Zr5GaSb3 (space group P63/mcm) by r²SCAN -> total spin moment 0.00 μB/formula unit
Rh3Pt2In6 (space group No. 123) by GGA-PBE -> total moment μ_tot 0.00 μB per formula unit